DFT results

crystal, space group, theory, energy separation between the two highest valence bands [eV]
Tb2O2Se, "P-3m1, trigonal", r²SCAN, 0.00
K3Na2I3Br2, "I4/mmm, tetragonal", r2SCAN+rVV10, 0.00
Na3VS4, "P-421c, tetragonal", r²SCAN, 0.00
TlCdCl3, Pnma, r2SCAN+rVV10, 0.00
SrPbCdO2Cl2, Cm, r²SCAN, 0.76
C12H21CuN2Si, "P-1, triclinic", r2SCAN+rVV10, 0.05
C10H8O5, "P-1, triclinic", r2SCAN+rVV10, 0.02
K2BiNpO6, Fm-3m, r²SCAN, 0.78
KTbO2, "R-3m, rhombohedral", r²SCAN, 0.00
Li3ReO4, "P2/c, monoclinic", r²SCAN, 0.29
C4H4N4Cl2, "P21/c, monoclinic", r2SCAN+rVV10, 0.00
BaPm2PtO5, "P4/mbm, tetragonal", r²SCAN, 0.06
CsRb2K3Cl6, "C2/m, monoclinic", r2SCAN+rVV10, 0.00
Pb2ZrTiO6, "Cm, monoclinic", r²SCAN, 0.81
Pb2(BO3)Br, "P321, trigonal", r²SCAN, 0.61
α-cristobalite GeO2, P41212, r²SCAN, 0.27
ZnSnAs2, P-4m2, r2SCAN+rVV10, 0.00
Li2SrSiSe4, "I-42m, tetragonal", r²SCAN, 0.38
Mg2SeBr2, "R-3m, rhombohedral", r2SCAN+rVV10, 0.00
C14H17BrN2, "P21, monoclinic", r2SCAN+rVV10, 0.09
FrSr2AtO6, R3, r²SCAN, 0.01
La2ZnPdO6, "P21/c, monoclinic", r²SCAN, 0.00
BaZrTeO6, "P-31c, trigonal", r²SCAN, 0.04
AgC12N2H8Cl, "C2, monoclinic", r2SCAN+rVV10, 0.69
CuAsO4, "I-4, tetragonal", r²SCAN, 0.00
morinite (NaCa2Al2(PO4)2(OH)F4·2H2O), -, r²SCAN, 0.00
CuGaGeS4, "I-4, tetragonal", r²SCAN, 0.00
CsK3Na2Bi2, P3m1, r2SCAN+rVV10, 0.00
Cs3Na2CuAs2, "P63/mmc, hexagonal", r2SCAN+rVV10, 0.00
Ba3Ga2N4, "Pnna, orthorhombic", r²SCAN, 0.00
Ba2Mg(BO3)2, "R-3m, rhombohedral", r²SCAN, 0.21
C8H16Ag2N8Pt, "P-1, triclinic", r2SCAN+rVV10, 1.47